r2SCAN+rVV10 run on C5H12CuIN2S in P-1, No. 2 finished: gap slope with pressure = 138 meV/GPa, calculated gap slope with log volume = -2.01 eV, calculated least direct gap slope with log volume = -0.27 eV, hydrostatic bulk modulus = 14.5 GPa
r2SCAN run on yttrium silver antimonide YAgSb2 in P4/nmm, No. 129, (0 0 1)-oriented surface, top layer half a layer of Sb, then Y finished: surface energy = 0.70 J/m2
r2SCAN+rVV10 run on MoTeS in R3m, No. 160 finished: energy above hull = 59 meV/atom, cohesive energy = 4.45 eV/atom, density = 6.60 g/cm³, formation energy with spin-orbit coupling = -0.584 eV/atom
PBEsol+DMFT run on yttrium nickel selenide Y5NiSe4 in I4/m, No. 87, under biaxial strain of +2.4% in the (001) plane finished: largest lasting moment of a d shell in the paramagnet = 0.030 μB, largest instantaneous moment of a d shell = 1.037 μB, mass enhancement of the quasiparticles = 1.021
r2SCAN run on Sc4Ni3Pt2 in C2/m finished: nearest neighbours (Ni–Ni) = 2.31 Å, nearest neighbours (Ni–Pt) = 2.57 Å, nearest neighbours (Sc–Ni) = 2.57 Å, nearest neighbours (Sc–Pt) = 2.69 Å
r2SCAN+U ΔSCF, scaled to measurement run on Ba3H5I in Cmcm, No. 63 finished: estimated energy of Ce³⁺'s lowest 4f-5d absorption = 2.91 eV
r2SCAN+rVV10 shifted to the HSE06 gap run on MnSn2S3 in Pnma finished: refractive index at long wavelengths = 3.20, electronic permittivity = 10.3, refractive index at 589 nm = 3.83, birefringence at long wavelengths = 0.196, birefringence at 589 nm = 0.684, onset of direct absorption at 1 per μm = 1.42 eV
r2SCAN run on crystalline TaVN2 deposited on a-Al2O3, interfacial oxygen 7 nm⁻² (remark: a learned potential made the glass; this method failed its lab check) finished: effective work function = 5.826 eV
r2SCAN run on Mo2CoIr5 intermetallic in Amm2, No. 38 finished: electrons per atom (filled shells, Mo 4d) = 5.2, band centre from the Fermi level (filled shells, Mo 4d) = -3.70 eV, electrons per atom (filled shells, Co 3d) = 7.7, band centre from the Fermi level (filled shells, Co 3d) = -2.73 eV, electrons per atom (filled shells, Ir 5d) = 7.8, band centre from the Fermi level (filled shells, Ir 5d) = -4.03 eV
r2SCAN run on YAuIn2 in P4/mmm finished: field gradient Vzz (Y) = 1.83 ×10²¹ V/m², field gradient's asymmetry (Y) = 0.00, field gradient Vzz (In) = 11.9 ×10²¹ V/m², field gradient's asymmetry (In) = 0.58, quadrupole coupling size (In) = 223 MHz, highest NQR line (In) = 36.1 MHz
r2SCAN run on Sr2Ag6GaAl in C2/m finished: nearest neighbours (Ag–Al) = 2.59 Å, nearest neighbours (Ag–Ga) = 2.60 Å, nearest neighbours (Sr–Ag) = 3.31 Å
r2SCAN+rVV10 run on GeTaS4 in P3m1, No. 156 (remark: the magnetic order is undecided) finished: largest atomic moment = 0.32 μB, magnetisation = 0.07 T, size of the spin polarisation at Fermi level = 60 %, lead of parallel spins over the best other order = 0.0 meV per magnetic atom
r2SCAN+rVV10 run on Fr2AgCmCl6 in Fm-3m, No. 225 finished: mean Bader basin volume (Fr) = 42.7 Å³, mean Bader basin volume (Ag) = 18.6 Å³, mean Bader basin volume (Cm) = 18.7 Å³, mean Bader basin volume (Cl) = 31.7 Å³
r2SCAN run on Gd2W2O9 in P-1 finished: highest phonon frequency = 943 cm-1, highest longitudinal phonon frequency at gamma = 935 cm-1, mean phonon frequency = 367 cm-1, Debye temperature of the mean phonon frequency = 704 K, widest phonon gap = 38 cm-1, zero point energy = 68.2 meV/atom
r2SCAN run on ScAu3Al2 in P63/mmc finished: field gradient Vzz (Sc) = -0.72 ×10²¹ V/m², field gradient's asymmetry (Sc) = 0.00, quadrupole coupling size (Sc) = 3.85 MHz, highest NQR line (Sc) = 0.824 MHz, field gradient Vzz (Al) = 1.00 ×10²¹ V/m², field gradient's asymmetry (Al) = 0.00
r2SCAN+U run on barium europium manganese oxide BaEu2Mn2O7 in Cmcm, No. 63 finished: quadrupole coupling size (Mn) = 13.5 MHz, highest NQR line (Mn) = 4.04 MHz
r2SCAN run on Mg2CuAu4Sn intermetallic in R-3m, No. 166 finished: quadrupole coupling size (Cu) = 3.91 MHz, highest NQR line (Cu) = 1.96 MHz, field gradient Vzz (Sn) = 5.35 ×10²¹ V/m², field gradient's asymmetry (Sn) = 0.00
r2SCAN run on Sc4C2Sb in Cmcm finished: shear modulus = 69.1 GPa, Young's modulus = 172 GPa, Poisson ratio = 0.24, density = 4.48 g/cm³, hydrostatic bulk modulus = 111 GPa, universal anisotropy index = 0.28
r2SCAN run on lead mercury telluride PbHgTe2 in C2/m, No. 12, under biaxial strain of -2.4% in the (010) plane finished: longest distance from Te to its first shell of neighbours = 3.423 Å, strain normal to the (010) plane = 4.033 %
r2SCAN run on Gd2(SO4)3 in R-3c, No. 167 finished: calculated band gap = 4.79 eV
r2SCAN run on scandium nickel boride Sc2Ni3B6 in Cmmm, No. 65 finished: unscreened plasma energy of free electrons = 3.56 eV, least unscreened plasma energy over polarisations = 2.92 eV, lowest plasmon = 9.95 eV, plasmonic quality −ε1/ε2 at 633 nm = 0.15, sunlight absorbed by an opaque piece = 43 %, daylight through a 10 nm film = 26 %
r2SCAN run on lanthanum bismuth oxide LaBiO3 in R-3, No. 148 finished: nearest neighbours (Bi–O) = 2.19 Å, nearest neighbours (La–O) = 2.37 Å
r2SCAN run on barium zirconium nitride Ba5Zr2N6 in P-1, No. 2 finished: elastic constant (C44) = 26.9 GPa, elastic constant (C55) = 27.9 GPa, elastic constant (C66) = 22.5 GPa, elastic constant (C14) = 0.4 GPa, elastic constant (C15) = 5.4 GPa, elastic constant (C16) = -2.5 GPa
r2SCAN run on HfSe in P63/mmc finished: field gradient Vzz (Hf) = 2.91 ×10²¹ V/m², field gradient's asymmetry (Hf) = 0.00, quadrupole coupling size (Hf) = 237 MHz, highest NQR line (Hf) = 50.8 MHz, field gradient Vzz (Se) = 9.89 ×10²¹ V/m², field gradient's asymmetry (Se) = 0.00
phonons alone in PBEsol, at 300 K run on Zr4NiZn intermetallic in I422, No. 97 finished: mean free path of electrons at 300 K = 1.2 nm
HSE06 run on Hg(OH)F in P212121, No. 19, (0 0 1)-oriented surface, top layer OHF, then Hg, from the bulk band edges finished: surface ionization energy = 7.20 eV
HSE06 run on Cs2I4O11 in P21/c, Ba on Cs's site, site 4e at 0.12 0.25 0.06 finished: transition level above valence band (+1/-1) = 2.71 eV, transition level below conduction band (+1/-1) = 1.62 eV
r2SCAN+rVV10 run on Bi2Hg3S2Cl8 in C2/m, No. 12 finished: mean electron effective mass = 1.40 m_e
r2SCAN+rVV10 run on C6H4KNO3 in P21/c, No. 14 finished: quadrupole coupling size (N) = 1.10 MHz, highest NQR line (N) = 1.09 MHz
r2SCAN+rVV10 run on NpIBrF in R3m finished: field gradient Vzz (I) = 5.93 ×10²¹ V/m², field gradient's asymmetry (I) = 0.00, quadrupole coupling size (I) = 98.7 MHz, highest NQR line (I) = 29.6 MHz, field gradient Vzz (Br) = 2.81 ×10²¹ V/m², field gradient's asymmetry (Br) = 0.00
r2SCAN+rVV10 run on Cs2Se3S2 in C2/m, No. 12 finished: field gradient Vzz (Cs) = -5.04 ×10²¹ V/m², field gradient's asymmetry (Cs) = 0.90, quadrupole coupling size (Cs) = 0.418 MHz, highest NQR line (Cs) = 0.082 MHz, field gradient Vzz (S) = 24.0 ×10²¹ V/m², field gradient's asymmetry (S) = 0.39
r2SCAN run on Ag3SF in R3, No. 146 finished: field gradient Vzz (Ag) = 13.4 ×10²¹ V/m², field gradient's asymmetry (Ag) = 0.44, field gradient Vzz (S) = 3.53 ×10²¹ V/m², field gradient's asymmetry (S) = 0.00, quadrupole coupling size (S) = 5.93 MHz, highest NQR line (S) = 2.96 MHz